Simulation summary

Crystal & Symmetry & Method & Minimum first-shell distance around I [Å] & Longest I–X distance (X = first-shell neighbor) [Å] \\
\hline
ScBr₂I & #12 & HSE06+D3 & 2.878 & 2.878 \\